Calculated properties

Task: estimate the r2SCAN + SOC result for electron carriers in Hg3Te2S in No. 36 (remark: The undoped crystal's own electrons and holes change the coefficient by 10 μV/K or more up to 10¹⁸ per cm³ at 300 K, up to 10¹⁹ at 600 K and up to 10¹⁹ at 900 K, and the second set's often at heavier doping and lower temperature too. Those values hang on the gap, and on giving electrons and holes the same relaxation time. r2SCAN usually makes a gap too narrow).
Answer: Seebeck coefficient at 600 K (doping 1e+18 per cm³) -79 μV/K and Seebeck coefficient at 600 K (doping 1e+19 per cm³) -88 μV/K

Task: estimate the HSE06 + SOC result for p-type carriers in yttrium bismuth vanadium oxide YBiV2O8 in No. 119.
Answer: Seebeck coefficient at 600 K (doping 1e+18 per cm³) 677 μV/K, Seebeck coefficient at 600 K (doping 1e+19 per cm³) 479 μV/K, Seebeck coefficient at 600 K (doping 1e+20 per cm³) 285 μV/K and Seebeck coefficient at 600 K (doping 1e+21 per cm³) 113 μV/K

Task: estimate the r2SCAN + SOC result for electron carriers in cadmium oxide CdO in No. 216 (remark: The undoped crystal's own electrons and holes change the coefficient by 10 μV/K or more up to 10¹⁸ per cm³ at 300 K, up to 10¹⁹ at 600 K and up to 10¹⁹ at 900 K, and the second set's often at heavier doping and lower temperature too. Those values hang on the gap, and on giving electrons and holes the same relaxation time. r2SCAN usually makes a gap too narrow. HSE06 gives these bands a gap of 0.97 eV).
Answer: Seebeck coefficient at 600 K (doping 1e+18 per cm³) -81 μV/K and Seebeck coefficient at 600 K (doping 1e+19 per cm³) -92 μV/K

Task: estimate the HSE06 + SOC result for holes in ZnTe in P6422.
Answer: Seebeck coefficient at 600 K (doping 1e+18 per cm³) 518 μV/K, Seebeck coefficient at 600 K (doping 1e+19 per cm³) 321 μV/K and Seebeck coefficient at 600 K (doping 1e+20 per cm³) 141 μV/K